{"formula": "Pb2HgO2I2", "sg": "C2/m", "case": "T/K = 600", "xc": "r²SCAN+rVV10", "phonon thermal conductivity along the a axis [W m-1 K-1]": 0.97}
{"formula": "calcite-type InBO3", "sg": "R-3c", "case": "Be_{B} defect, optimal growth conditions for forming the defect", "xc": "r²SCAN with HSE06 band edges", "remark": "further charges may be stable", "ΔEf(q = +1) with the Fermi energy at the VBM [eV]": 2.66, "ΔEf(q = 0) with the Fermi energy at the VBM [eV]": 2.13, "ΔEf(q = -1) with the Fermi energy at the VBM [eV]": 3.76}
{"formula": "Hg0.125Zn0.875Se/ZnS0.375Te0.625 on CdS(001)", "xc": "HSE06 + spin-orbit coupling", "CBO (ZnS0.375Te0.625 − Hg0.125Zn0.875Se) [eV]": 0.589, "VBO (Hg0.125Zn0.875Se − ZnS0.375Te0.625) [eV]": -0.401, "calculated band gap Eg of Hg0.125Zn0.875Se [eV]": 1.681, "calculated band gap Eg of ZnS0.375Te0.625 [eV]": 1.870}
{"formula": "CaIn2S4", "sg": "P4_122", "xc": "DFT (r2SCAN)", "electron band mass [m_0]": 0.19}
{"formula": "CaCu2Sb2", "sg": "I4/mmm", "xc": "DFT (r2SCAN)", "mean net atomic charge of Ca from Bader analysis [e]": 1.45, "mean net atomic charge of Cu from Bader analysis [e]": -0.04, "mean net atomic charge of Sb from Bader analysis [e]": -0.69}
{"formula": "BaTa2O3(PO4)2", "sg": "R-3m", "case": "holes", "xc": "HSE06 + spin-orbit coupling", "Seebeck coefficient at 900 K and a carrier concentration of 1e+18 cm⁻³ [μV/K]": 822, "Seebeck coefficient at 900 K and a carrier concentration of 1e+19 cm⁻³ [μV/K]": 624, "Seebeck coefficient at 900 K and a carrier concentration of 1e+20 cm⁻³ [μV/K]": 426, "Seebeck coefficient at 900 K and a carrier concentration of 1e+21 cm⁻³ [μV/K]": 226}
{"formula": "Tl2Ag2TiS4", "sg": "P4_2/mcm", "xc": "r²SCAN+rVV10", "mean net atomic charge of Tl from Bader analysis [e]": 0.65, "mean net atomic charge of Ag from Bader analysis [e]": 0.34, "mean net atomic charge of Ti from Bader analysis [e]": 1.72, "mean net atomic charge of S from Bader analysis [e]": -0.92}
{"formula": "BeS", "sg": "P6_3mc", "xc": "DFT (r2SCAN)", "Be c-axis RMS displacement at 298 K [Å]": 0.084, "root-mean-square displacement of beryllium perpendicular to the c axis at 298 K [Å]": 0.084, "S c-axis RMS displacement at 298 K [Å]": 0.070, "root-mean-square displacement of sulfur perpendicular to the c axis at 298 K [Å]": 0.070}